First-principles data

Formula & Space group & Method & Result \\
\hline
Fe$_3$Pd$_8$ & C2/m & r2SCAN & modulus of elasticity in shear 60 GPa; Young's modulus 163 GPa \\
MgGaAl$_{14}$ & Amm2 & r2SCAN & modulus of elasticity in shear 27.5 GPa; Young's modulus 74.2 GPa; ν 0.35; D$_{calc}$ 2.99 g/cm3; modulus of hydrostatic compression 82.3 GPa; universal anisotropy index A^U 0.66 \\
spinel cobalt rhodite & - & r2SCAN+U & modulus of elasticity in shear 61 GPa; Young's modulus 167 GPa \\
Hf4GeC2S & P-6m2 & r2SCAN & modulus of elasticity in shear 118 GPa; Young's modulus 287 GPa; ν 0.22; D$_{calc}$ 11.4 g/cm3; modulus of hydrostatic compression 171 GPa; universal anisotropy index A^U 0.07 \\